Computed values

At the r2SCAN+rVV10 level, P21/c MoO2(010) on P-3m1 MgO2H2(0001) shows a shortest interatomic distance across the interface of 1.97 angstrom and an interface dipole potential step ΔV of 1.65 eV.